{"formula": "Y7AsP5", "sg": "Cmcm", "xc": "DFT (r2SCAN)", "occupied P 3p band center relative to the Fermi level [eV]": -3.06}
{"formula": "GaCr3VTe8", "sg": "R3m", "xc": "r2SCAN+rVV10", "occupied V 3d band center relative to the Fermi level [eV]": -1.65, "5s orbital population per Te atom (occupied states)": 1.8, "occupied Te 5s band center relative to the Fermi level [eV]": -11.36, "5p orbital population per Te atom (occupied states)": 4.4, "occupied Te 5p band center relative to the Fermi level [eV]": -2.94}
{"formula": "SrNiUS4", "sg": "P2_1/m", "xc": "DFT (r2SCAN)", "occupied S 3p band center relative to the Fermi level [eV]": -3.42}
{"formula": "La6GeAs3P2", "sg": "C2/m", "xc": "r2SCAN+rVV10", "occupied Ge 4p band center relative to the Fermi level [eV]": -0.69, "4s orbital population per As atom (occupied states)": 1.6, "occupied As 4s band center relative to the Fermi level [eV]": -9.50, "4p orbital population per As atom (occupied states)": 3.9, "occupied As 4p band center relative to the Fermi level [eV]": -1.51, "3p orbital population per P atom (occupied states)": 4.0}
{"formula": "Y6BiAs4", "sg": "Cmcm", "xc": "r2SCAN+rVV10", "occupied As 4s band center relative to the Fermi level [eV]": -11.07, "4p orbital population per As atom (occupied states)": 3.9, "occupied As 4p band center relative to the Fermi level [eV]": -3.03}
{"formula": "Sc3TiC2Se2", "sg": "P3m1", "xc": "DFT (r2SCAN)", "occupied Se 4p band center relative to the Fermi level [eV]": -4.06}
{"formula": "La5Sb4Te", "sg": "Immm", "xc": "r2SCAN+rVV10", "occupied Sb 5p band center relative to the Fermi level [eV]": -2.19, "5s orbital population per Te atom (occupied states)": 1.6, "occupied Te 5s band center relative to the Fermi level [eV]": -11.94, "5p orbital population per Te atom (occupied states)": 4.5, "occupied Te 5p band center relative to the Fermi level [eV]": -3.70}
{"formula": "Y4GeSeS2", "sg": "P2/m", "xc": "DFT (r2SCAN)", "occupied Se 4p band center relative to the Fermi level [eV]": -4.88, "3p orbital population per S atom (occupied states)": 4.7, "occupied S 3p band center relative to the Fermi level [eV]": -5.28}